Computed values

We ran HSE06+BSE on elemental nitrogen (N) (space group C2221, No. 20) and found that its binding energy of the lowest direct exciton is 6.398 eV, its energy of the lowest bright exciton is 7.727 eV, its onset of strong absorption (10 per μm) is 7.624 eV, its reflectance at 589 nm is 2.767 % and its refractive index at 589 nm is 1.399. Experimentally, N2 (solid) has a refractive index of 1.22 (at 488 nm, 60 K).
We ran HSEsol on VGeAs (space group I4mm) (remark: without LO-TO splitting) and found that its highest zone-center phonon is 282 cm-1.
We ran r2SCAN on YSc2RhAl3Si2 (space group Amm2, No. 38) and found that its bulk modulus is 113 GPa.
We ran r2SCAN+rVV10 on Y2SnSb (space group Cmcm, No. 63) and found that its bulk modulus is 67 GPa.
We ran r2SCAN+rVV10 on the (151) surface of Ba4In2O7 (space group Cmcm) (ending in half a plane of Ba over InO2) and found that its surface energy is 0.8 J/m2.
We ran r2SCAN on PtCu2AuZn4 (space group Pmm2, No. 25) and found that its mean Bader basin volume (Pt) is 19.8 Å³, its mean Bader basin volume (Cu) is 12.1 Å³, its mean Bader basin volume (Au) is 19.8 Å³ and its mean Bader basin volume (Zn) is 11.6 Å³.
When Hf3Mo4S14 (space group P312, No. 149) is calculated with HSE06, the theoretical least direct gap is 1.63 eV.
When TiGa2 (space group Cmmm) is calculated with r2SCAN, the states at the Fermi level per eV per atom of its element (Ti 3d) is 0.76, the states at the Fermi level per eV per atom of its element (Ga 4s) is 0.025 and the states at the Fermi level per eV per atom of its element (Ga 4p) is 0.11.
We ran r2SCAN+rVV10 on the (10-10) surface of K2Ga4O7 (space group P-31m, No. 162) and found that its surface semilocal electron affinity is 1.56 eV and its surface semilocal ionisation energy is 5.42 eV.
When Mn2PdN (space group Pmmn, No. 59) is calculated with r2SCAN, the field gradient Vzz (N) is -0.76 ×10²¹ V/m², the field gradient's asymmetry (N) is 0.60, the quadrupole coupling size (N) is 0.374 MHz and the highest NQR line (N) is 0.337 MHz.
We ran r2SCAN+rVV10 on the 121Sb Mössbauer spectrum of Co2SbTe2 (space group P63/mmc, No. 194) and found that its isomer shift against InSb (Sb) is 0.80 mm/s, its quadrupole coupling (Sb) is -7.15 mm/s, its field gradient Vzz (Sb) is 16.3 ×10²¹ V/m² and its field gradient's asymmetry (Sb) is 0.00.
We ran r2SCAN on Y2MgSn9 (space group P4/mmm) and found that its colour CIELAB (L*) is 91, its colour CIELAB (a*) is 1, its colour CIELAB (b*) is 3 and its colour CIELAB (C*) is 3.
When 88HfO2–12SiO2 glass (mol%) is calculated with r2SCAN+rVV10 (remark: a learned potential made the glass; this method failed its lab check; its conductivities tend to be low), the Allen-Feldman thermal conductivity at 300 K is 0.803 W/(m K) and the thermal diffusivity at 300 K is 0.322 mm²/s.
We ran r2SCAN on RbCaScF6 (space group Imma) and found that its electron mass (along a) is 0.64 m_e, its electron mass (along b) is 0.66 m_e and its electron mass (along c) is 0.67 m_e.
We ran r2SCAN on the (H_i + F_O) complex in zircon-type hafnium orthosilicate and found that its binding energy (positive if they attract) (F_O(+1) + H_i(+1) → F_O–H_i(+2)) is -0.26 eV and its binding energy (positive if they attract) (F_O(+1) + H_i(-1) → F_O–H_i(0)) is 1.35 eV.
We ran r2SCAN on Sr2AlGe2 (space group C2/m, No. 12) and found that its absorption of a small sphere in water (400 to 700 nm) is 13 μm²/μm³ and its absorption of a small sphere in water (700 to 1350 nm) is 9.0 μm²/μm³.
When magnesium metagermanate (MgGeO3) (space group P21/m, No. 11) is calculated with r2SCAN+rVV10, the nearest neighbours (Ge–O) is 1.72 Å and the nearest neighbours (Mg–O) is 1.97 Å.
We ran r2SCAN+D3(BJ) on Li2LaAlO4 (space group I-42m, No. 121) (+1.6% biaxial strain in the (110) plane) and found that its lowest optical phonon at the zone centre (negative if imaginary) is 174.6 cm⁻¹, its mean electronic relative permittivity is 3.537 and its long-wavelength refractive index (mean over directions) is 1.881.
When Cu2CrS4 (space group I-42m, No. 121) is calculated with LDA (remark: doubtful: it includes the strain energy of another functional's geometry), the formation energy is -0.5 eV/atom.
We ran r2SCAN+rVV10 on Ba9As4S15 (space group R3m, No. 160) and found that its nearest neighbours (As–S) is 2.27 Å and its nearest neighbours (Ba–S) is 3.07 Å.
When the AlSb–Hg0.3125Zn0.6875Se0.125Te0.875 heterointerface on InAs(110) is calculated with HSE06+SOC, the hole barrier from the first layer into the second is 0.219 eV, the theoretical first layer's gap is 1.362 eV and the theoretical second layer's gap is 1.022 eV.
We ran r2SCAN on ScAl2B6 (space group P6/mmm, No. 191) and found that its mean ε2 of the transitions between bands from 800 to 2500 nm is 14.0, its mean absorption of a small sphere in water from 700 to 1350 nm is 4.6 μm² per μm³ and its mean absorption of a small sphere in water from 400 to 700 nm is 19.5 μm² per μm³.
We ran AM05 on Ag3SeO3F3 (space group R3) and found that its volume is 14 Å³/atom.
When D019 NbCo3 is calculated with r2SCAN+SOC, the magnetic anisotropy constant is 0.85 MJ/m³ and the magnetic anisotropy energy is 0.086 meV per magnetic atom.